Calculated properties

Calculations on rhombohedral MnWF6 (space group R-3) with DFT-PBE yield a unit cell volume (hexagonal axes, Z = 3) of 396.1 Å³.